CaCu5-type YCu5 [P6/mmm] | r2SCAN | calculated energy band gap: 0.0 eV
SnGa3LiP4 [P3m1] | HSE06 | calculated energy band gap: 1.2 eV
AlGa7Se5S3 [P3m1], 2 GPa | LDA | calculated energy band gap: 1.0 eV
SnSc2O [Pnma] | HSE06 | calculated energy band gap: 0.0 eV
La2GeMoO8 [I-4], +0.8% equibiaxial strain in (001) | revM06 | calculated energy band gap: 6.1 eV
CuRuW [I4mm], same cell size and shape as NbRuCu | PBEsol | calculated energy band gap: 0.0 eV
LaInSe2 [Pmn21] | HSE06 | calculated energy band gap: 1.7 eV
CrPd5Ag4 [R-3m] | r2SCAN | calculated energy band gap: 0.0 eV